Computed values

compound  symmetry  functional  remark  volume of the unit cell [Å³]  number of atoms in the cell  volume per atom [Å³]
ordered WS1.5Te0.5  P1  rVV10  doubtful: it relaxed to a cell whose proportions differ from the given one's by over 8%  124.2  6  20.69
ReTe2  P-3m1  rev-vdW-DF2  -  75.91  3  25.30